First-principles data

- V2MnCoIr2Al2 [P-4m2]: r2SCAN ε″ (interband, 0.5 eV) 71, ε″ (interband, 0.75 eV) 42, ε″ (interband, 1 eV) 23, ε″ (interband, 1.25 eV) 21, ε″ (interband, 1.5 eV) 18, ε″ (interband, 2 eV) 18
- titanite-type CaGe₂O₅ [No. 15]: r²SCAN shifted to the HSE06 gap refractive index in the long-wavelength limit 1.82, high-frequency dielectric constant ε_∞ 3.32, refractive index n (λ = 589 nm) 1.85, birefringence in the long-wavelength limit 0.041, birefringence at 589 nm 0.041, Abbe number V_d 50
- Sb₂STe₂ [No. 10], two-dimensional crystal, thickness of 3 layers: HSE06+D3 energy of cleavage 0.25 J m⁻²
- V₃Au [No. 65]: r2SCAN ρλ along the worst axis 24.4 ×10⁻¹⁶ Ω m²
- Ba₂IrH₅ [No. 107]: PET-OMAD-S (machine-learned potential) elastic constant C44 17.53 GPa, Poisson's ratio (Voigt–Reuss–Hill average) 0.245, speed of sound (longitudinal, polycrystalline) 3.266 km s⁻¹, shear sound speed (polycrystalline) 1.899 km s⁻¹, θ_D from the mean sound velocity 249.9 K
- SnP2O7 [P21/c], at 600 K: r2SCAN third-order force as a percentage of the second-order force for classical thermal displacements 18, four-phonon scattering as a percentage of all scattering of heat-carrying phonons 42, 100 × κ_C/(κ_P + κ_C) 47
- ludwigite-type Ni₂FeO₂(BO₃): r²SCAN+U formation enthalpy -1.80 eV per atom
- Mg3ZnO4 [Cmmm], Li on Mg's site, site 2a at 0 0 0: r²SCAN with HSE06 band edges (remark: further charges may be stable) (0/-1) acceptor level above the valence band 1.19 eV, (0/-1) acceptor level below the conduction band 4.10 eV
- zinc-blende boron phosphide [No. 216], silicon atom occupying a phosphorus lattice site (Si_P), under the most favorable growth conditions for the defect: r²SCAN with HSE06 band edges E_form (E_F at midgap) 0.77 eV
- alpha-cristobalite silica, (001) in-plane biaxial strain of -0.5%: r2SCAN softest optical mode frequency at q = 0 (negative if unstable) 54.31 1/cm
- YFeC [No. 62], double counting: fixed, bands: pbesol, kelvin: 600: PBEsol+DMFT at 600 K with a fixed double counting magnetic-ion contribution to the states at the poorer edge of the DMFT gap (0 if there is no gap or a wide band sets it) 0.00 %
- PbC2NH8I2Br [P1]: r2SCAN electronic contribution to the dielectric constant from r2SCAN 4.44
- trigonal tin diselenide (0001)/tetragonal bismuth oxyselenide (101): r²SCAN+rVV10 with HSE06 band edges valence band offset (film relative to the substrate) -0.83 eV
- Ba₅In₄Te₄S₇ [No. 44]: r²SCAN+rVV10 normalized first moment of the occupied Te 5s projected density of states about the VBM -10.38 eV, Te 5p orbital occupancy per atom 4.7, normalized first moment of the occupied Te 5p projected density of states about the VBM -1.74 eV, S 3p orbital occupancy per atom 5.1, normalized first moment of the occupied S 3p projected density of states about the VBM -1.98 eV
- FeNiAs [No. 129], (001) surface: PBEsol surface energy γ 1.01 J m⁻²
- ordered Mg₀.₈Hg₀.₂S [No. 160], lanthanum atom occupying a mercury lattice site (La_Hg), under the most favorable growth conditions for the defect: r²SCAN with HSE06 band edges (remark: further charges may be stable) ΔE_f(q = +1) with the Fermi energy at the VBM 0.25 eV, ΔE_f(q = -1) with the Fermi energy at the VBM 4.47 eV
- HfTi₂Se [No. 63]: r2SCAN shear modulus 76.9 GPa, E 195 GPa, negative ratio of transverse to axial strain 0.27, mass per unit volume 8.44 g cm⁻³, modulus of hydrostatic compression 138 GPa, universal anisotropy index (5G_V/G_R + K_V/K_R − 6) 0.20
- BaCu(PO₄)F [No. 19]: r2SCAN root-mean-square displacement of barium atoms along a at 298 K 0.103 angstrom, rms vibrational amplitude of Ba in the b direction at 298 K 0.093 angstrom, rms thermal displacement of Ba atoms parallel to c at 298 K 0.087 angstrom, root-mean-square displacement of copper atoms along a at 298 K 0.090 angstrom, rms vibrational amplitude of Cu in the b direction at 298 K 0.078 angstrom, rms thermal displacement of Cu atoms parallel to c at 298 K 0.083 angstrom
- Nb2Ru5AlSi2 [P4/mbm]: r2SCAN optical reflectivity R at 450 nm 52 %, optical reflectivity R at 550 nm 49 %, optical reflectivity R at 633 nm 53 %, optical reflectivity R at 650 nm 53 %
- cobalt sulfarsenide [No. 31], (110) surface, nonmagnetic calculation: r2SCAN surface energy γ 0.94 J m⁻²
- strontium metasilicate [No. 19]: r²SCAN with spin–orbit coupling energy separation of the spin-split valence bands 3 meV, spin-orbit-induced spin splitting in the conduction band 0.00 meV
- Ni₂RhPtGe₂ [No. 99]: r2SCAN elastic stiffness C11 255 GPa, elastic stiffness C12 182 GPa, elastic stiffness C13 168 GPa, elastic stiffness C33 341 GPa, elastic stiffness C44 56.9 GPa, elastic stiffness C66 95.7 GPa
- ordered PbS₀.₂Se₀.₈ [No. 12], (001) in-plane biaxial strain of +1%: PET-MAD-S 1.6 (machine-learned potential) average volume per atom 29.3 Å3/atom
- chalcopyrite magnesium germanium arsenide (110)/hexagonal cadmium sulfide (101̄0): r²SCAN+rVV10 with HSE06 band edges valence band offset (film relative to the substrate) 1.15 eV, conduction band offset (film relative to the substrate) 0.47 eV